First-principles data

orthorhombic LaGaO3 (space group Pnma) / r2SCAN+rVV10 / volume of the conventional unit cell: 235.0 Å³ / number of atoms in the cell: 20
InAlSi$_{2}$Se$_{6}$ (space group P1) / r2SCAN+rVV10 / cell volume V: 259.2 Å³ / number of atoms in the cell: 10 / volume per atom: 25.92 Å³
intermetallic Ti$_{2}$NbIn (space group Fm-3m) / rMS-RPBEl / unit cell volume: 288.0 Å³ / number of atoms in the cell: 16
Nb2TaMo (space group Fm-3m) / MS1 / volume of the conventional unit cell (16 atoms): 273.0 Å³
pirquitasite (Ag$_{2}$ZnSnS$_{4}$) (space group I-4) / r2SCAN / unit cell volume: 367.7 Å³ / number of formula units Z: 2 / volume per atom: 22.98 Å³
Ni2CuAl (space group I4/mmm) / r2SCAN / cell volume: 89.99 Å³ / number of atoms in the cell: 8
yttrium indium nitride Y$_{3}$InN$_{4}$ (space group C2/c) / r2SCAN / cell volume V (32 atoms): 454.2 Å³ / volume per atom: 14.19 Å³
Hg$_{4}$SSe$_{2}$Te (space group I-42m) / r2SCAN / unit cell volume: 965.0 Å³ / number of atoms in the cell: 32 / volume per atom: 30.16 Å³
intermetallic Ca$_{3}$Au$_{2}$Pb$_{3}$ (space group P-62m) / r2SCAN / cell volume V (8 atoms): 212.5 Å³ / volume per atom: 26.56 Å³
intermetallic TaCu$_{2}$Al (space group P4/mmm) / LDA / conventional cell volume: 54.12 Å³ / number of atoms in the cell: 4
1T-TaS$_{2}$ / HSE06+D3(BJ) / unit cell volume: 54.04 Å³ / number of atoms in the cell: 3
InAlPAs (space group R3m) / PBEsol / cell volume (hexagonal axes): 289.0 Å³ / number of formula units Z: 3
zirconium tin selenide ZrSnSe$_{4}$ (space group P2/m) / LDA / cell volume V (6 atoms): 146.2 Å³
sigma-Ta$_{2}$Al (space group P4$_{2}$/mnm) / RPBE / unit-cell volume (30 atoms): 525.0 Å³ / volume per atom: 17.50 Å³
Al$_{2}$TeS$_{4}$ (space group C2/m) / PET-MAD-S 1.6+D3(BJ) (machine-learned potential) / unit cell volume: 322.4 Å³ / number of atoms in the cell: 14
intermetallic V$_{3}$MnIr$_{4}$ (space group Cmmm) / r2SCAN (remark: doubtful) / volume of the conventional unit cell: 220.7 Å³ / number of atoms in the cell: 16
CdGa2HfO6 (space group P-6m2) / PBEsol / conventional cell volume (Z = 1): 126.6 Å³
lanthanum silver aluminum sulfide LaAg$_{2}$AlS$_{4}$ (space group I222) / r2SCAN+rVV10 / unit cell volume: 339.7 Å³ / number of formula units Z: 2
CdMgSSe (space group R3m) / PBEsol / volume of the conventional unit cell (hexagonal axes, 24 atoms): 607.4 Å³
intermetallic Rh$_{3}$Ir$_{2}$Cu (space group P4/mmm) / r2SCAN / unit cell volume (Z = 1): 81.36 Å³
Hf$_{3}$BN (space group R-3m) / r2SCAN / cell volume (hexagonal axes): 429.9 Å³ / number of atoms in the cell: 30
iron cobalt sulfide FeCoS$_{2}$ (space group P-4m2) / rev-vdW-DF2 / cell volume V: 62.49 Å³ / number of formula units Z: 1
intermetallic Cu$_{2}$CoAl$_{4}$ (space group P4/mmm) / WC / volume of the unit cell: 96.17 Å³ / number of formula units Z: 1
uranium copper arsenide UCuAs$_{2}$ (space group P4/nmm) / PBEsol / conventional cell volume (Z = 2): 142.2 Å³
CaTi2O5 (space group P21) / HSE06 / unit-cell volume: 358.7 Å³ / number of atoms in the cell: 32
Cs2InF5 (space group P4/mmm) / SevenNet-l3i5 (machine-learned potential) / unit-cell volume (8 atoms): 197.7 Å³
Ca2Gd2O5 (space group P-3) / r2SCAN / conventional cell volume (Z = 3): 405.3 Å³ / volume per atom: 15.01 Å³
Zn4S2SeTe (space group C2/m) / r2SCAN / cell volume V: 303.2 Å³ / number of formula units Z: 2
GdNi2Ga2Al (space group P6/mmm) / PBE+U / volume of the unit cell: 289.1 Å³ / number of atoms in the cell: 18
body-centered cubic K / AM05 / unit cell volume: 127.6 Å³ / number of atoms in the cell: 2 / volume per atom: 63.82 Å³
tetragonal perovskite NaTaO$_{3}$ / BLYP / unit-cell volume (10 atoms): 125.3 Å³
In2AsBr3 (space group P4/mmm) / PBEsol / unit cell volume: 174.0 Å³ / number of atoms in the cell: 6